Simulation summary

With the RPA on the volume (on PBEsol's orbitals), we obtain for ordered K0.5Na0.5Cl in No. 166 a volume by the RPA of 26.22 Å³ per atom. Calculations on Zr3Ti4N8 in R-3m with the RPA on the volume (on r2SCAN's orbitals) yield a volume by the RPA of 11.08 Å³ per atom.